DFT results

Within r2SCAN+rVV10, LiTl₂ScCl₆ (No. 225) is found to have an energy separation ΔE to the next valence band of 0.00 eV.